## glassy aluminum boron oxide (B/(Al+B) = 0.2)
r2SCAN+rVV10 results
remark: a learned potential made the glass; this method failed its lab check; its conductivities tend to be low
κAF(600 K): 1.69 W m-1 K-1

## glassy Hf0.35La0.25Y0.25Ti0.15Ox
r2SCAN+rVV10 results
remark: a learned potential made the glass; this method failed its lab check; its conductivities tend to be low
κAF(100 K): 0.421 W m-1 K-1
κAF(150 K): 0.573 W m-1 K-1
κAF(200 K): 0.683 W m-1 K-1
κAF(250 K): 0.760 W m-1 K-1
κAF(400 K): 0.878 W m-1 K-1
κAF(500 K): 0.914 W m-1 K-1

## glassy Ti0.65Al0.35Ox
r2SCAN+rVV10 results
remark: a learned potential made the glass; this method failed its lab check; its conductivities tend to be low
κAF(600 K): 1.52 W m-1 K-1

## glassy Si0.59Sr0.33Ca0.08Ox
r2SCAN+rVV10 results
remark: a learned potential made the glass; this method failed its lab check; its conductivities tend to be low
κAF(600 K): 0.732 W m-1 K-1